First-principles data

r2SCAN+rVV10 run on Tl4Tb3ErS8 [R-3m, No. 166] finished: unit cell volume (hexagonal axes, 48 atoms) = 1234 Å³
PBE run on Co2U5Ge2N8 [I4/mmm] finished: volume of the conventional unit cell = 460.0 Å³, number of atoms in the cell = 34
PBEsol run on corundum-type Mn2O3 (remark: not the ground state) finished: cell volume (hexagonal axes, Z = 6) = 281.2 Å³
r2SCAN run on Na2PbF6 [P42/mnm] finished: cell volume (Z = 2) = 269.1 Å³
SevenNet-l3i5 (machine-learned potential) run on MgHgAsBr [P3m1] finished: unit cell volume (4 atoms) = 126.7 Å³
Tersoff (force field) run on SiGe [Cm, No. 8] finished: volume of the unit cell = 425.5 Å³, number of formula units Z = 10
PET-OMAD-S+D3(BJ) (machine-learned potential) run on GaAl3As2P2 [Pm, No. 6] finished: volume of the conventional unit cell = 167.7 Å³, number of formula units Z = 1, volume per atom = 20.97 Å³
PBE run on Hf2Sn3O10 [R-3m, No. 166] finished: volume of the unit cell (hexagonal axes) = 503.6 Å³, number of atoms in the cell = 45
r2SCAN run on GdPb3 [R-3m, No. 166] finished: unit cell volume (hexagonal axes, Z = 3) = 346.5 Å³
PBE run on AgPb4Se4S4 [R3m] finished: unit cell volume (hexagonal axes, Z = 3) = 1133 Å³, volume per atom = 29.05 Å³
r2SCAN run on Sc3ZrN4 [Pm-3m] finished: cell volume V = 92.08 Å³, number of atoms in the cell = 8
r2SCAN run on Tl3YO6 [Ia-3] finished: conventional cell volume (80 atoms) = 1202 Å³
r2SCAN+rVV10 run on FrCs2AgAt4 [I-4m2, No. 119] finished: unit cell volume (Z = 2) = 756.5 Å³, volume per atom = 47.28 Å³
GFN1-xTB (tight binding) run on β-Si3N4 finished: unit-cell volume = 158.6 Å³, number of formula units Z = 2
r2SCAN+rVV10 run on Au2SnBr2F4 [Fmmm, No. 69] finished: volume of the unit cell (36 atoms) = 725.8 Å³, volume per atom = 20.16 Å³
r2SCAN+U+rVV10 run on pyrochroite Mn(OH)2 [P-3m1] finished: unit cell volume = 43.75 Å³, number of atoms in the cell = 5, volume per atom = 8.750 Å³
r2SCAN run on Dion–Jacobson CsCa2Nb3O10 [P4/mmm, No. 123] finished: conventional cell volume = 234.0 Å³, number of atoms in the cell = 16
PBE0 run on ilmenite-type MgSnO3 finished: unit-cell volume (hexagonal axes) = 337.2 Å³, number of formula units Z = 6
r2SCAN run on MgAlSiP3 [Cc, No. 9] finished: conventional cell volume = 499.0 Å³, number of atoms in the cell = 24, volume per atom = 20.79 Å³
PBEsol run on ScAl3Ge2Se2 [I4/mmm] finished: volume of the conventional unit cell = 310.9 Å³, number of atoms in the cell = 16
HSE06 run on TaVPt2 [C2/m, No. 12] finished: conventional cell volume (16 atoms) = 241.2 Å³
PET-OMat-S (machine-learned potential) run on CdGa4As4S [R3m, No. 160] finished: unit cell volume (hexagonal axes) = 727.6 Å³, number of atoms in the cell = 30
PBEsol run on RbNaLi2S2 [P4mm] finished: unit cell volume (6 atoms) = 128.6 Å³
LDA run on SiSn [R-3m, No. 166] finished: cell volume (hexagonal axes) = 311.9 Å³, number of formula units Z = 6, volume per atom = 25.99 Å³
LAK run on CsSmCdSe3 [Cmcm, No. 63] finished: cell volume = 815.0 Å³, number of atoms in the cell = 24
LAK run on BaTiO3 [P3m1] finished: unit-cell volume = 71.06 Å³, number of atoms in the cell = 5, volume per atom = 14.21 Å³
r2SCAN run on Mo2RhNi [P4/mmm, No. 123] finished: unit cell volume (Z = 1) = 54.94 Å³
r2SCAN+U run on pyroxene CaNiGe2O6 finished: volume of the conventional unit cell (40 atoms) = 471.2 Å³
PBEsol run on SrCaMgBiSb [Cmc21, No. 36] finished: volume of the conventional unit cell = 623.4 Å³, number of atoms in the cell = 20
HSE12+SOC run on rock-salt InN finished: unit cell volume = 98.97 Å³, number of atoms in the cell = 8
PBE run on Sc2Mn2N3Cl3 [P-6m2, No. 187] finished: cell volume (10 atoms) = 161.8 Å³
r2SCAN+D4 run on 4H-AgI [P63mc, No. 186] finished: unit-cell volume = 259.4 Å³, number of formula units Z = 4, volume per atom = 32.42 Å³